Computed values

Ba2SrCaSb2O [Immm], T = 300 K by r2SCAN+rVV10 => 100 × F_cubic/F_harmonic at classical thermal displacements 16, four-phonon percentage of the total scattering rate of heat-carrying phonons 16, 100 × κC/(κP + κC) 5
Cu2ZnSnS4 [I-4], T = 300 K by r2SCAN => 100 × F_cubic/F_harmonic at classical thermal displacements 22, four-phonon percentage of the total scattering rate of heat-carrying phonons 17, 100 × κC/(κP + κC) 1
Li3Sr2C6O6N6F [P63/m], T = 300 K by r2SCAN => 100 × F_cubic/F_harmonic at classical thermal displacements 12, four-phonon percentage of the total scattering rate of heat-carrying phonons 8, 100 × κC/(κP + κC) 21
CsRbCa2Bi2 [P4mm], T = 300 K by r2SCAN+rVV10 => 100 × F_cubic/F_harmonic at classical thermal displacements 21, four-phonon percentage of the total scattering rate of heat-carrying phonons 16, 100 × κC/(κP + κC) 3
monoclinic ScOF [P21/c], T = 300 K by r2SCAN => 100 × F_cubic/F_harmonic at classical thermal displacements 13, four-phonon percentage of the total scattering rate of heat-carrying phonons 8, 100 × κC/(κP + κC) 7
AgCoRhF6 [P312], T = 300 K by r2SCAN+U => 100 × F_cubic/F_harmonic at classical thermal displacements 20, four-phonon percentage of the total scattering rate of heat-carrying phonons 15, 100 × κC/(κP + κC) 12
CaBi2S4 [Pnma], T = 300 K by r2SCAN+rVV10 => 100 × F_cubic/F_harmonic at classical thermal displacements 20, four-phonon percentage of the total scattering rate of heat-carrying phonons 7, 100 × κC/(κP + κC) 22
CrB-type MnB, T = 600 K by r2SCAN => 100 × F_cubic/F_harmonic at classical thermal displacements 18, four-phonon percentage of the total scattering rate of heat-carrying phonons 6, 100 × κC/(κP + κC) 0.00
AuAsSe [Pca21], T = 600 K by r2SCAN+rVV10 => 100 × F_cubic/F_harmonic at classical thermal displacements 24, four-phonon percentage of the total scattering rate of heat-carrying phonons 18, 100 × κC/(κP + κC) 2
Gd5V2O12 [C2], T = 300 K by r2SCAN+U => 100 × F_cubic/F_harmonic at classical thermal displacements 15, four-phonon percentage of the total scattering rate of heat-carrying phonons 5, 100 × κC/(κP + κC) 7
SrMn3(PO4)3 [Imma], T = 300 K by r2SCAN+U => 100 × F_cubic/F_harmonic at classical thermal displacements 14, four-phonon percentage of the total scattering rate of heat-carrying phonons 6, 100 × κC/(κP + κC) 12
monoclinic wolframite-type CuWO4, T = 300 K by r2SCAN => 100 × F_cubic/F_harmonic at classical thermal displacements 14, four-phonon percentage of the total scattering rate of heat-carrying phonons 8, 100 × κC/(κP + κC) 4